Calculated properties

With r2SCAN+U shifted to the HSE06 gap, we obtain for monoclinic V₄FeMnO₁₂ (C2) a calculated E_onset − Eg of 0.14 eV, an absorption threshold for vertical transitions at α = 10 μm⁻¹ of 2.66 eV, an α_direct at λ = 589 nm of 4.7 per μm and a limiting efficiency of a 0.5-micrometre-thick solar cell based on the direct absorption spectrum of 21.1 %.
Calculations on the Cl_O defect in orthorhombic Ba₂SiO₄ (site 4c at 0.19 0.25 0.43) with DD-RSH-CAM (remark: further charges may be stable) yield a charge-state transition level (1+/1-) referenced to the VBM of 6.22 eV and a charge-state transition level (1+/1-) under the CBM of 1.99 eV.
With r2SCAN, we obtain for Li2ZnSi (P63/mmc) a ħω_p of 2.95 eV, an rms electron group velocity at EF of 7.74 ×10⁵ m/s, a ρ0 × λ of 44.5 ×10⁻¹⁶ Ω m², an ωp,min of 1.74 eV, a largest principal plasma frequency of 3.40 eV and a ρλ along the most favorable axis of 33.2 ×10⁻¹⁶ Ω m².
With LDA, we obtain for trigonal Al₂Ga₂N₃As (P3m1) a DOS within ~0.2 eV of EF of 0.139 states/eV per atom.
With r2SCAN, we obtain for Bi3ScO6 (R-3) a Bi-projected mean phonon frequency of 103 cm⁻¹, a Sc-projected mean phonon frequency of 269 cm⁻¹ and an O-projected mean phonon frequency of 338 cm⁻¹.
Calculations on Ta4Nb3Ru (P4/mmm) with r2SCAN yield a modulus of rigidity of 66.0 GPa, an E of 179 GPa, a Poisson ratio of 0.36, a density of 13.2 g/cc, a B of 209 GPa and a Ranganathan–Ostoja-Starzewski anisotropy index of 0.02.
Calculations on KZn(CO3)F (P-6c2) with r2SCAN yield an electron effective mass in the ab plane of 0.58 m_0 and an effective electron mass in the c direction of 0.64 m_0.
With r2SCAN, we obtain for BaLaN4 (C2) a CIELAB lightness L* of 76, a CIELAB a* of 5, a b* value of 29 and a metric chroma C*ab of 29.
Calculations on tetragonal Ni₂SrP₂ (P4/nmm) with r2SCAN yield an interband part of Im ε(ω) at a photon energy of 0.5 eV of 47, an interband part of Im ε(ω) at a photon energy of 0.75 eV of 34, an interband part of Im ε(ω) at a photon energy of 1 eV of 28, an interband part of Im ε(ω) at a photon energy of 1.25 eV of 19, an interband part of Im ε(ω) at a photon energy of 1.5 eV of 12 and an interband part of Im ε(ω) at a photon energy of 2 eV of 8.5.
Calculations on rhombohedral CaZn₃C₄O₁₂ (R32) with r2SCAN yield an E_hull of 16 meV/atom, an atomization energy per atom of 5.33 eV atom⁻¹ and a density of 3.86 g/cc.
With PET-OMat-S (machine-learned potential), we obtain for cubic ZnCuNiSc (F4̄3m) a wavenumber of the lowest-lying optical phonon at the Brillouin zone centre (negative if imaginary) of 106.5 cm⁻¹.
Calculations on tetragonal Cu₂Ge (I4/mmm) with r2SCAN yield a ħω_p of 8.44 eV, an rms electron group velocity at EF of 11.2 ×10⁵ m/s, a ρ0 × λ of 8.05 ×10⁻¹⁶ Ω m², an ωp,min of 7.11 eV, a largest principal plasma frequency of 9.03 eV and a ρλ along the most favorable axis of 7.14 ×10⁻¹⁶ Ω m².
Calculations on glassy In-Si-O (cation ratio In:Si = 71:29) with r2SCAN+rVV10 (remark: a learned potential made the glass) yield a harmonic specific heat at 500 K of 0.494 J/(g K) and a harmonic specific heat at 600 K of 0.514 J/(g K).
With PBEsol, we obtain for Pt3CuAl2 (P4/mmm) a wavenumber of the lowest-lying optical phonon at the Brillouin zone centre (negative if imaginary) of 69.30 cm⁻¹.
Calculations on tetragonal NiZnGeO₄ (P4₁22) with r2SCAN+U yield an elastic constant C11 of 329 GPa, an elastic constant C12 of 105 GPa, an elastic constant C13 of 155 GPa, an elastic constant C33 of 255 GPa, an elastic constant C44 of 107 GPa and an elastic constant C66 of 56.2 GPa.
Calculations on the Mg_Si defect in wadsleyite (Mg₂SiO₄) (Imma) (in the growth that favours it most) with r2SCAN with HSE06 band edges (remark: further charges may be stable) yield a formation energy in the -1 charge state with the Fermi level at the valence band maximum of 5.08 eV and a formation energy in the -2 charge state with the Fermi level at the valence band maximum of 7.92 eV.